Simulation summary

When Y5SnS5 in C2/m is calculated with r2SCAN+rVV10, the field gradient Vzz (Sn) is 1.92 ×10²¹ V/m² and the field gradient's asymmetry (Sn) is 0.84.

When ZrNiP₂ in Pnma, no. 62 is calculated with r²SCAN, the field gradient Vzz (Zr) is 5.24 ×10²¹ V/m², the field gradient's asymmetry (Zr) is 0.08, the quadrupole coupling size (Zr) is 22.3 MHz, the highest NQR line (Zr) is 6.69 MHz, the field gradient Vzz (Ni) is -2.19 ×10²¹ V/m² and the field gradient's asymmetry (Ni) is 0.19.

When KLiPtBr₆ in P312, no. 149 is calculated with r2SCAN+rVV10, the field gradient Vzz (K) is -1.23 ×10²¹ V/m², the field gradient's asymmetry (K) is 0.00, the quadrupole coupling size (K) is 1.79 MHz, the highest NQR line (K) is 0.893 MHz, the field gradient Vzz (Li) is 0.025 ×10²¹ V/m² and the field gradient's asymmetry (Li) is 0.00.

When Y2Zn4Al3 in Cmce is calculated with r²SCAN, the field gradient Vzz (Y) is 4.23 ×10²¹ V/m² and the field gradient's asymmetry (Y) is 0.01.

We ran r²SCAN on ScZr3Zn8 in P3m1 and found that its field gradient Vzz (Sc) is 0.30 ×10²¹ V/m², its field gradient's asymmetry (Sc) is 0.00, its quadrupole coupling size (Sc) is 1.57 MHz and its highest NQR line (Sc) is 0.337 MHz.

When MoRh₆Zn in P4/mmm, no. 123 is calculated with r²SCAN, the field gradient Vzz (Mo) is -0.20 ×10²¹ V/m², the field gradient's asymmetry (Mo) is 0.00, the quadrupole coupling size (Mo) is 0.108 MHz, the highest NQR line (Mo) is 0.033 MHz, the field gradient Vzz (Zn) is 1.40 ×10²¹ V/m² and the field gradient's asymmetry (Zn) is 0.00.

We ran r²SCAN on Mg2Ru5SnSi2 in P4/mbm and found that its field gradient Vzz (Si) is 0.95 ×10²¹ V/m² and its field gradient's asymmetry (Si) is 0.44.

We ran r²SCAN on Fe7Ni2 in P-3m1 and found that its field gradient Vzz (Ni) is -0.32 ×10²¹ V/m², its field gradient's asymmetry (Ni) is 0.00, its quadrupole coupling size (Ni) is 1.25 MHz and its highest NQR line (Ni) is 0.626 MHz.